Compound	Symmetry	Functional	Energy lowering from the most stable collinear to a spiral spin structure [meV per magnetic atom]	Proportion of the spin-twist energy penalty cancelled by competing interactions [%]	Angle away from parallel or antiparallel alignment for the spiral's nearest rotating spins [degrees]	Spin-spiral rotation angle per unit length [° per nm]
MnNi4	I4/m, tetragonal	r²SCAN	0.0	15	0.00	0